r2SCAN gives ZrNiC (P-62m) a G-modulus of 93.0 GPa, an E-modulus of 246 GPa, a Poisson coefficient of 0.33, a ρ of 7.84 g/cm^3, a bulk modulus of 236 GPa and a universal anisotropy index A^U of 0.38.
r2SCAN+rVV10 gives Rb4LiCe3S8 (R-3m) an E_form of -1.9 eV atom⁻¹.
r2SCAN with HSE06 band edges predicts that a N atom occupying an O lattice site (N_O) in SrGa2O4 (strontium gallate) (P2_1/c) (on the 4e position, fractional coordinates 0.15, 0.24, 0.08) has a number of unpaired electrons per defect of charge +3 of 2, a number of unpaired electrons per defect of charge +2 of 1, a number of unpaired electrons per defect of charge +1 of 0.00, a number of unpaired electrons per defect of charge 0 of 1 and a number of unpaired electrons per defect of charge -1 of 0.00.
HSE06 predicts that NaYZnSe3 (P2_1/m) has a calculated band-gap energy of 2.8 eV.
r2SCAN+rVV10 gives 1T-zirconium disulfide a distance to the convex hull of 0.0 meV/atom, a cohesion energy of 5.84 eV atom⁻¹ and a ρ of 3.76 g/cm^3. Measurements on it find a cohesive energy of 5.98 eV per atom (heats of formation) and a density of 3.82 g/cm³ (pycnometry).
r2SCAN with HSE06 band edges predicts that an O vacancy defect (Vac_O) in Sr2TiO3F2 (P4/nmm) (Wyckoff 4f, x = 0.75, y = 0.25, z = 0.29, most favourable chemical potentials for this defect) (remark: further charges may be stable) has an E_f(q = +2, EF = E_VBM) of -4.93 eV, an E_f(q = +1, EF = E_VBM) of -2.45 eV and an E_f(q = 0, EF = E_VBM) of 0.76 eV.
r2SCAN gives FePd4Au5 (C2/m) a Vzz at the Fe nucleus of -4.61 ×10²¹ V/m² and an EFG asymmetry parameter η at the Fe site of 0.43.
r2SCAN gives NaCe4S5 (I4/m) a plasma frequency ωp of 2.99 eV, a root-mean-square Fermi velocity of 3.92 ×10⁵ m/s, a ρλ of 22.8 ×10⁻¹⁶ Ω m², a ħω_p,min of 2.56 eV, a highest plasma frequency ωp in any direction of 3.70 eV and a resistivity × MFP along the best axis of 14.6 ×10⁻¹⁶ Ω m².
HSE06 + SOC predicts that In0.125Al0.875P/Al0.125Ga0.875P on GaP(001) has a conduction band offset Ec(Al0.125Ga0.875P) − Ec(In0.125Al0.875P) of 0.479 eV, a valence band offset Ev(In0.125Al0.875P) − Ev(Al0.125Ga0.875P) of -0.342 eV, a calculated band gap Eg of In0.125Al0.875P of 2.093 eV and a calculated band gap Eg of Al0.125Ga0.875P of 2.230 eV.
r2SCAN with HSE06 band edges predicts that a Fe atom occupying a Mg lattice site (Fe_Mg) in ordered Mg0.5Zn0.5S (Pmc2_1) has a transition level ε(+/0) measured from the VBM of 1.44 eV, a transition level ε(+/0) measured down from the CBM of 2.44 eV, a transition level ε(0/-) measured from the VBM of 3.48 eV and a transition level ε(0/-) measured down from the CBM of 0.40 eV.
r2SCAN+rVV10 predicts that silicon niobium lanthanum oxide glass (Nb/(Si+Nb+La) = 0.27, La/(Si+Nb+La) = 0.05) (remark: a learned potential made the glass; the cells have voids) has a mass density of 2.89 g/cm^3.
r2SCAN predicts that SrEu2V2O8 (R-3m) has an average Bader volume of Sr of 16.9 Å3, an average Bader volume of Eu of 16.9 Å3, an average Bader volume of V of 7.3 Å3 and an average Bader volume of O of 14.1 Å3.